With r2SCAN meta-GGA, we obtain for BeCN2 (I-42d, tetragonal) a bulk elastic modulus of 113 GPa.
With r2SCAN+rVV10, we obtain for LiBiSnTe3 (P3m1, trigonal) a bulk elastic modulus of 36 GPa.